Ag2 F6 Hf1 in P-62m, holes in the valence band by HSE06 with spin–orbit coupling (remark: The holes are so heavy that they may hop rather than move in bands, which the calculation assumes) => thermoelectric power (TEP) at 600 K with doping of 1e+18 per cubic centimetre 866 uV/K, thermoelectric power (TEP) at 600 K with doping of 1e+19 per cubic centimetre 668 uV/K, thermoelectric power (TEP) at 600 K with doping of 1e+20 per cubic centimetre 470 uV/K, thermoelectric power (TEP) at 600 K with doping of 1e+21 per cubic centimetre 276 uV/K